Within r2SCAN+U, Ag2 O8 P2 V1 [P2<sub>1</sub>/c, #14] is found to have a magnetic moment per formula unit of 0.50 μB.

Fe1 Ni5 [C2/m, #12] was studied in DFT-PBEsol, where its magnetic moment per formula unit equals 5.69 μB.

Within DFT-r2SCAN, PdAg4Au7 [P-1] is found to have a magnetic moment per formula unit of 0.00 μB.

A15 Nb3Ga [Pm-3n] was studied in DFT-r2SCAN, where its magnetic moment per formula unit equals 0.00 μB.

Within r2SCAN+rVV10, Ag3SiTe4 [I-42m] is found to have a magnetic moment per formula unit of 0.00 μB.

Within DFT-PBEsol, B2 C2 Lu1 [Pbam, #55] is found to have a magnetic moment per formula unit of 0.00 μB.

Nb3 O20 V5 [P4, #75] was studied in r2SCAN+rVV10, where its magnetic moment per formula unit equals 0.00 μB.

Within DFT-r2SCAN, Ni2FeAl [Fm-3m] is found to have a magnetic moment per formula unit of 3.8 μB.

Within r2SCAN+rVV10, Ag1 C2 In1 O6 [P6<sub>3</sub>/m, #176] is found to have a magnetic moment per formula unit of 0.00 μB.

Within DFT-r2SCAN, Al1 Ca1 Ga1 Si2 [P3m1, #156] is found to have a magnetic moment per formula unit of 0.00 μB.

Cl4 O1 V2 [P2, #3] was studied in r2SCAN+U+rVV10, where its magnetic moment per formula unit equals 0.00 μB.

Within DFT-r2SCAN, Cu1 Mg3 O4 [Cmmm, #65] is found to have a magnetic moment per formula unit of 0.00 μB.

Co1 Cu1 Nb4 W2 [R-3m, #166] was studied in DFT-HSE06 (remark: another spin order may be lower), where its magnetic moment per formula unit equals 1.53 μB.

α-quartz BeF<sub>2</sub> was studied in DFT-PBE, where its magnetic moment per formula unit equals 0.00 μB.

Within DFT-r2SCAN, Ca1 O6 Ru2 Sr1 [Imm2, #44] (remark: another spin order may be lower) is found to have a magnetic moment per formula unit of 4.0 μB.

As1 In1 O4 [P3<sub>1</sub>21, #152] was studied in DFT-PBEsol, where its magnetic moment per formula unit equals 0.00 μB.

Within r2SCAN+rVV10, B1 Cr1 O3 [R-3c, #167] is found to have a magnetic moment per formula unit of 0.00 μB.

Within DFT-PBEsol, Ca1 Fe1 O6 Sn1 Sr1 [F-43m, #216] is found to have a magnetic moment per formula unit of 3.24 μB.

Within r2SCAN+rVV10, La2 O6 Rh1 Y1 [Pc, #7] is found to have a magnetic moment per formula unit of 0.00 μB.

Within DFT-r2SCAN, Ag5 Sr1 [P6/mmm, #191] is found to have a magnetic moment per formula unit of 0.00 μB.

Within r2SCAN+rVV10, RbTaF5 [C2/c] is found to have a magnetic moment per formula unit of 0.00 μB.

Co1 Hf2 In1 [P4/mmm, #123] was studied in SCAN, where its magnetic moment per formula unit equals 1.31 μB.

Mg1 Ni1 O2 [P4/mmm, #123] was studied in DFT-HSE06, where its magnetic moment per formula unit equals 0.00 μB.

Within DFT-HSE06, Fe3Ir4Ga [P4/mmm] is found to have a magnetic moment per formula unit of 13.71 μB.